First-principles data

We ran HSE06 on orthorhombic ruthenium platinum oxide RuPtO₄ in Cmmm (pressure: 6 GPa) (remark: doubtful: the run may have ended in a false, metastable or unconverged electronic or spin state) and found that its lowest zone-center optical phonon frequency (negative if imaginary) is -1300 cm^-1.

We ran r²SCAN on InGaN2 in P2/m and found that its lowest zone-center optical phonon frequency (negative if imaginary) is -221.8 cm^-1.

When hexagonal tantalum titanium carbide TaTi₂C in P6₃/mmc is calculated with MACE-MPA-0 (machine-learned potential), the lowest zone-center optical phonon frequency (negative if imaginary) is 23.62 cm^-1.

When NaCd2AlS4 in I-42m (on the lattice of NaMg2AlS4) is calculated with HSE06, the lowest zone-center optical phonon frequency (negative if imaginary) is 63.67 cm^-1.

We ran SevenNet-l3i5 (machine-learned potential) on cubic potassium gold iodide K₂AuI in Fm3̄m and found that its lowest zone-center optical phonon frequency (negative if imaginary) is 37.90 cm^-1.

When orthorhombic MgPb₃Se₂Te₂ in Cmm2 is calculated with PET-MAD-S 1.6 (machine-learned potential), the lowest zone-center optical phonon frequency (negative if imaginary) is 35.24 cm^-1.

When Ti4Pd in I4/mmm is calculated with r²SCAN, the lowest zone-center optical phonon frequency (negative if imaginary) is 125.7 cm^-1.

When orthorhombic magnesium cadmium zinc selenide Mg₂CdZnSe₄ in Amm2 is calculated with PET-OMAD-S+D3(BJ) (machine-learned potential), the lowest zone-center optical phonon frequency (negative if imaginary) is 28.88 cm^-1, the direction-averaged lattice contribution to the thermal conductivity at 300 K is 4.008 W/(m K) and the Tr(κL)/3 at 300 K with zero isotopic mass variance is 4.104 W/(m K).